compound  space group  observed  functional  Reuss bulk modulus at 300 K by r2SCAN [GPa]
chalcopyrite CuAlS2  I-42d, #122  bulk modulus = 94 GPa (chalcopyrite)  r²SCAN, Reuss's bound at 300 K  84.6
Sr2MnAs2  Ibam, #72  -  r²SCAN+rVV10, Reuss's bound at 300 K  47.6
NdBO3  Pnma  -  r²SCAN, Reuss's bound at 300 K  113.4
B4 ZnO  -  bulk modulus = 139.4 GPa (adiabatic)  r²SCAN, Reuss's bound at 300 K  145.7
ScAlB3  Cmcm, #63  -  r²SCAN, Reuss's bound at 300 K  177.7